DFT results

* Li2K2SeTe in P4mm: PET-OMat-S (machine-learned potential) lowest optical phonon at the zone centre (negative if imaginary) 77.40 cm⁻¹